Crystal  Symmetry  Method  Result
CaRh2GaGe  I4mm  GGA-PBEsol  unit cell volume (Z = 2) 176.6 Å³
WRuNi2  I4/mmm  MACE-MPA-0 (machine-learned potential)  unit cell volume (8 atoms) 101.8 Å³; volume per atom 12.73 Å³
Rb3InN2  R-3m  GGA-PBE  unit cell volume (hexagonal axes, Z = 3) 539.1 Å³
NaInF4  R-3m  DFT-LDA  unit cell volume (hexagonal axes) 215.6 Å³; number of formula units Z 3
Sr3U2PuN6  C2/m  r²SCAN  unit cell volume (24 atoms) 397.9 Å³
LaCrGe3  P63/mmc  CHGNet 0.3.0 (machine-learned potential)  unit cell volume 191.6 Å³; number of atoms in the cell 10
Y3Si6N11  P4bm  PET-MAD-S 1.6 (machine-learned potential)  unit cell volume 474.0 Å³; number of formula units Z 2
Be2Sn3Se3S3Cl4  P-1  r²SCAN  unit cell volume (30 atoms) 906.3 Å³; volume per atom 30.21 Å³